DFT results

compound, symmetry, method, result
Ta2NbRu, P4/mmm, r²SCAN, mean Bader basin volume V_Bader of Ta 16.0 Å³; mean Bader basin volume V_Bader of Nb 16.0 Å³; mean Bader basin volume V_Bader of Ru 19.2 Å³
LaAuTe2, P-421m, r2SCAN+rVV10, mean Bader basin volume V_Bader of La 22.3 Å³; mean Bader basin volume V_Bader of Au 29.3 Å³; mean Bader basin volume V_Bader of Te 37.4 Å³
LaMn3Sc4O12, Im-3, r2SCAN+U, mean Bader basin volume V_Bader of La 17.4 Å³; mean Bader basin volume V_Bader of Mn 9.5 Å³; mean Bader basin volume V_Bader of Sc 8.0 Å³; mean Bader basin volume V_Bader of O 12.6 Å³
C7H10S2, Fdd2, r2SCAN+rVV10, mean Bader basin volume V_Bader of C 9.0 Å³; mean Bader basin volume V_Bader of H 6.2 Å³; mean Bader basin volume V_Bader of S 26.5 Å³
CsAsO3, P21/c, r²SCAN, mean Bader basin volume V_Bader of Cs 37.8 Å³; mean Bader basin volume V_Bader of As 8.3 Å³; mean Bader basin volume V_Bader of O 18.7 Å³
CoPa2S6, P2_1/c, r²SCAN, mean Bader basin volume V_Bader of Co 9.7 Å³; mean Bader basin volume V_Bader of Pa 17.8 Å³; mean Bader basin volume V_Bader of S 21.8 Å³
Cr(BF4)F, C2/c, r2SCAN+U, mean Bader basin volume V_Bader of Cr 10.9 Å³; mean Bader basin volume V_Bader of B 1.0 Å³; mean Bader basin volume V_Bader of F 15.7 Å³
Co3TeO8, P1, r2SCAN+U, mean Bader basin volume V_Bader of Co 7.0 Å³; mean Bader basin volume V_Bader of Te 8.3 Å³; mean Bader basin volume V_Bader of O 10.2 Å³
Ni13Rh2, P-1, r²SCAN, mean Bader basin volume V_Bader of Ni 10.6 Å³; mean Bader basin volume V_Bader of Rh 14.1 Å³
SrCoRhO6, P1, r2SCAN+U, mean Bader basin volume V_Bader of Sr 17.5 Å³; mean Bader basin volume V_Bader of Co 6.6 Å³; mean Bader basin volume V_Bader of Rh 9.9 Å³; mean Bader basin volume V_Bader of O 13.8 Å³
YIn2SnSe4, P2/m, r2SCAN+rVV10, mean Bader basin volume V_Bader of Y 15.4 Å³; mean Bader basin volume V_Bader of In 24.2 Å³; mean Bader basin volume V_Bader of Sn 24.0 Å³; mean Bader basin volume V_Bader of Se 31.8 Å³
CuAu4Zn2Ge, R-3m, r²SCAN, mean Bader basin volume V_Bader of Cu 11.3 Å³; mean Bader basin volume V_Bader of Au 19.8 Å³; mean Bader basin volume V_Bader of Zn 11.4 Å³; mean Bader basin volume V_Bader of Ge 15.3 Å³
antiperovskite Nd3SnN, Pm-3m, r2SCAN+rVV10, mean Bader basin volume V_Bader of Nd 22.1 Å³; mean Bader basin volume V_Bader of Sn 42.6 Å³; mean Bader basin volume V_Bader of N 14.6 Å³
BaPdO2, Cmcm, r²SCAN, mean Bader basin volume V_Bader of Ba 24.8 Å³; mean Bader basin volume V_Bader of Pd 17.9 Å³; mean Bader basin volume V_Bader of O 13.9 Å³
NbIrZn2, Pmmn, r²SCAN, mean Bader basin volume V_Bader of Nb 13.7 Å³; mean Bader basin volume V_Bader of Ir 21.4 Å³; mean Bader basin volume V_Bader of Zn 12.9 Å³
Hf4RuZn3, P4/mmm, r²SCAN, mean Bader basin volume V_Bader of Hf 15.5 Å³; mean Bader basin volume V_Bader of Ru 22.1 Å³; mean Bader basin volume V_Bader of Zn 18.5 Å³
Mg2Ni6BC, Fm-3m, r²SCAN, mean Bader basin volume V_Bader of Mg 5.4 Å³; mean Bader basin volume V_Bader of Ni 13.9 Å³; mean Bader basin volume V_Bader of B 7.8 Å³; mean Bader basin volume V_Bader of C 8.2 Å³
SrMgRhSn2, P4/nmm, r²SCAN, mean Bader basin volume V_Bader of Sr 20.3 Å³; mean Bader basin volume V_Bader of Mg 8.8 Å³; mean Bader basin volume V_Bader of Rh 24.7 Å³; mean Bader basin volume V_Bader of Sn 35.3 Å³
Ca2MgCu3Ga4, P-4m2, r²SCAN, mean Bader basin volume V_Bader of Ca 14.1 Å³; mean Bader basin volume V_Bader of Mg 6.9 Å³; mean Bader basin volume V_Bader of Cu 19.5 Å³; mean Bader basin volume V_Bader of Ga 22.7 Å³
C10H20MoN2O2, P-1, r2SCAN+rVV10, mean Bader basin volume V_Bader of N 11.9 Å³; mean Bader basin volume V_Bader of H 6.6 Å³; mean Bader basin volume V_Bader of Mo 14.5 Å³; mean Bader basin volume V_Bader of C 8.2 Å³; mean Bader basin volume V_Bader of O 15.5 Å³
Ca3NS, C2/c, r²SCAN, mean Bader basin volume V_Bader of Ca 17.3 Å³; mean Bader basin volume V_Bader of N 23.5 Å³; mean Bader basin volume V_Bader of S 33.7 Å³
Ba(OH)2·H2O, Pmc2_1, r2SCAN+rVV10, mean Bader basin volume V_Bader of Ba 24.0 Å³; mean Bader basin volume V_Bader of O 16.9 Å³; mean Bader basin volume V_Bader of H 2.1 Å³
MgCu2, P6_3/mmc, r²SCAN, mean Bader basin volume V_Bader of Mg 6.2 Å³; mean Bader basin volume V_Bader of Cu 18.0 Å³
InGaAl2S6, C2/c, r²SCAN, mean Bader basin volume V_Bader of In 16.5 Å³; mean Bader basin volume V_Bader of Ga 12.9 Å³; mean Bader basin volume V_Bader of Al 5.3 Å³; mean Bader basin volume V_Bader of S 32.0 Å³
Cs3NdPm2S6, C2/m, r2SCAN+rVV10, mean Bader basin volume V_Bader of Cs 36.3 Å³; mean Bader basin volume V_Bader of Nd 19.4 Å³; mean Bader basin volume V_Bader of Pm 18.8 Å³; mean Bader basin volume V_Bader of S 33.5 Å³
Ba3SrP2N6, P-3m1, r²SCAN, mean Bader basin volume V_Bader of Ba 27.0 Å³; mean Bader basin volume V_Bader of Sr 16.3 Å³; mean Bader basin volume V_Bader of P 7.1 Å³; mean Bader basin volume V_Bader of N 20.2 Å³
CdGaCl4, P-1, r2SCAN+rVV10, mean Bader basin volume V_Bader of Cd 24.3 Å³; mean Bader basin volume V_Bader of Ga 10.7 Å³; mean Bader basin volume V_Bader of Cl 31.3 Å³
Sc4PS4, I4/m, r²SCAN, mean Bader basin volume V_Bader of Sc 10.4 Å³; mean Bader basin volume V_Bader of P 30.9 Å³; mean Bader basin volume V_Bader of S 26.6 Å³
LuZn3, Pnma, r²SCAN, mean Bader basin volume V_Bader of Lu 15.6 Å³; mean Bader basin volume V_Bader of Zn 17.7 Å³
Y2MgSe4, Fd-3m, r2SCAN+rVV10, mean Bader basin volume V_Bader of Y 15.0 Å³; mean Bader basin volume V_Bader of Mg 7.2 Å³; mean Bader basin volume V_Bader of Se 39.3 Å³
Hf2TiTe4, C2/m, r2SCAN+rVV10, mean Bader basin volume V_Bader of Hf 15.6 Å³; mean Bader basin volume V_Bader of Ti 12.5 Å³; mean Bader basin volume V_Bader of Te 34.4 Å³
Mg6Ir2Cu, P-3m1, r²SCAN, mean Bader basin volume V_Bader of Mg 6.2 Å³; mean Bader basin volume V_Bader of Ir 44.9 Å³; mean Bader basin volume V_Bader of Cu 21.3 Å³